Task: estimate the r2SCAN+U result for TlUGeO5 (space group C2/c).
Answer: abs(m_spin) on U (SOC) 0.83 μ_B

Task: estimate the r2SCAN meta-GGA result for NiMnTe6 (space group R-3).
Answer: abs(m_spin) on Mn (SOC) 3.71 μ_B

Q: What does r2SCAN meta-GGA give for hexagonal La3NiO6S3W (space group P63/m, #176)?
A: The abs(m_spin) on Ni (SOC) is 0.69 μ_B and the total m_s (with SOC) is 1.00 μB per formula unit.

Task: estimate the r2SCAN meta-GGA result for hexagonal FeHf9W4 (space group P63/mmc, #194).
Answer: abs(m_spin) on Fe (SOC) 1.21 μ_B

Task: estimate the r2SCAN+rVV10 result for orthorhombic Fr2NbNiS4 (space group Fddd, #70).
Answer: abs(m_spin) on Ni (SOC) 0.82 μ_B

Task: estimate the r2SCAN meta-GGA result for tetragonal HfMn4Ti3 (space group P4/mmm, #123).
Answer: abs(m_spin) on Hf (SOC) 0.42 μ_B, abs(m_spin) on Mn (SOC) 2.89 μ_B and total m_s (with SOC) 6.00 μB per formula unit

Q: What does r2SCAN meta-GGA give for monoclinic CoIr2Rh (space group Cm, #8)?
A: The abs(m_spin) on Co (SOC) is 1.98 μ_B.

Q: What does r2SCAN+rVV10 give for monoclinic Li2Pb3Se6U (space group C2/m, #12)?
A: The abs(m_spin) on U (SOC) is 1.86 μ_B.

Task: estimate the r2SCAN meta-GGA result for orthorhombic Au5Mn (space group Cmmm, #65).
Answer: abs(m_spin) on Mn (SOC) 4.35 μ_B

Task: estimate the r2SCAN+rVV10 result for tetragonal Cl4NpO (space group I4/m, #87).
Answer: abs(m_spin) on Np (SOC) 1.04 μ_B

Task: estimate the r2SCAN meta-GGA result for tetragonal AuCoHf4 (space group P4/mmm, #123).
Answer: abs(m_spin) on Co (SOC) 1.35 μ_B

Q: What does r2SCAN meta-GGA give for trigonal LiCmCu2P2 (space group P-3m1, #164)?
A: The Cm-site μ_spin magnitude (incl. SO coupling) is 6.57 μ_B and the total m_s (with SOC) is 6.83 μB per formula unit.